Within r2SCAN, As2 Ir1 Mn1 Sr1 (I4̄m2) is found to have a N(E_F) of 0.44 per eV per atom.

Within r2SCAN, La2FeCuN (P4/mmm) is found to have a N(E_F) of 0.68 per eV per atom.

GdCu2Ge2 (I4/mmm) was studied in r2SCAN, where its N(E_F) equals 0.23 per eV per atom.

Within r2SCAN, Er2 Mo3 Si4 (P2₁/c) is found to have a N(E_F) of 0.31 per eV per atom.

Within r2SCAN, CaRh2Sn2 (I4/mmm) is found to have a N(E_F) of 0.34 per eV per atom.

Within r2SCAN, Ag2 Al1 Pd1 Y4 (R3̄m) is found to have a N(E_F) of 0.65 per eV per atom.

In1 Se5 Y6 (C2/m) was studied in r2SCAN+rVV10, where its N(E_F) equals 0.38 per eV per atom.

Within r2SCAN, Cr2VS4 (Pbam) is found to have a N(E_F) of 0.38 per eV per atom.